orthorhombic Y3Ir2Sn3 (space group Cmcm), Mössbauer signal from 119Sn nuclei / r2SCAN meta-GGA / average isomer shift relative to CaSnO3 or SnO2 1.66 mm/s
rhombohedral CaAu8Sn3 (space group R3m), Mössbauer signal from 119Sn nuclei / r2SCAN meta-GGA / average isomer shift relative to CaSnO3 or SnO2 2.86 mm/s
orthorhombic Ca4FeSn8 (space group Pmm2), Mössbauer signal from 119Sn nuclei / r2SCAN meta-GGA / average isomer shift relative to CaSnO3 or SnO2 2.29 mm/s
monoclinic Ca2Y3Sn4 (space group P21/c), Mössbauer signal from 119Sn nuclei / r2SCAN meta-GGA / average isomer shift relative to CaSnO3 or SnO2 1.86 mm/s